1. Sn2Fe2OsRuZr2 (P-42m): r2SCAN ΔE_mix vs. P-43m ZrRuFeSn and P-43m ZrOsFeSn -1.820 meV atom⁻¹